Computed values

r2SCAN+rVV10 gives TlPrP2S7 (P21/c) an energy separation ΔE to the next valence band of 0.07 eV.
r2SCAN gives Sr3(BH4)3(BO3) (Cmc21, No. 36) an energy separation ΔE to the next valence band of 0.00 eV.
r2SCAN predicts that Tl3BeF5 (I4/mcm, No. 140) has an energy separation ΔE to the next valence band of 0.00 eV.
r2SCAN gives Ba2SmSbO6 (Fm-3m, No. 225) an energy separation ΔE to the next valence band of 0.00 eV.
r2SCAN+rVV10 predicts that ordered SrSe0.8S0.2 (I4/mmm, No. 139) has an energy separation ΔE to the next valence band of 0.00 eV.
r2SCAN predicts that rhombohedral PbNb2O6 (R3m, No. 160) has an energy separation ΔE to the next valence band of 0.20 eV.
r2SCAN+rVV10 predicts that Al2BiSb (I-42d) has an energy separation ΔE to the next valence band of 0.00 eV.
r2SCAN predicts that K2TlBiF6 (R3, No. 146) has an energy separation ΔE to the next valence band of 1.45 eV.
r2SCAN predicts that gamma-Li3PO4 has an energy separation ΔE to the next valence band of 0.00 eV.
r2SCAN predicts that K2LaNb5O15 (P4/mbm) has an energy separation ΔE to the next valence band of 0.00 eV.
r2SCAN gives LaPrNd2O4Se3 (Amm2, No. 38) an energy separation ΔE to the next valence band of 0.01 eV.
r2SCAN+rVV10 predicts that C2HK5N4 (P4/ncc) has an energy separation ΔE to the next valence band of 0.00 eV.
r2SCAN predicts that Li2CaCdCl6 (R3) has an energy separation ΔE to the next valence band of 0.00 eV.
r2SCAN+rVV10 predicts that NdDy2In3Se6 (C2/m) has an energy separation ΔE to the next valence band of 1.59 eV.
r2SCAN gives PbTiF6 (R-3m, No. 166) an energy separation ΔE to the next valence band of 0.29 eV.
r2SCAN+rVV10 gives C3H5N9O4 (P21/m) an energy separation ΔE to the next valence band of 0.15 eV.